DFT results

Formula & Space group & Case & Method & Result \\
\hline
La2NiP2 & I4/mmm & -1.5% biaxial strain in the (100) plane & CHGNet 0.3.0 (machine-learned potential) & energy difference ΔE with respect to the unstrained lattice 4.187 meV atom⁻¹; average in-plane normal stress (+ tensile, − compressive) -1.738 GPa \\
PbSb2O6-type CaSb2O6 & - & - & HSE06 & E_form -1.91 eV/atom \\